Computed values

Task: estimate the r²SCAN result for the yttrium manganese nitride Y2MnN3 (Immm).
Answer: single-crystal elastic constant C44 168 GPa, single-crystal elastic constant C55 80.6 GPa and single-crystal elastic constant C66 84.9 GPa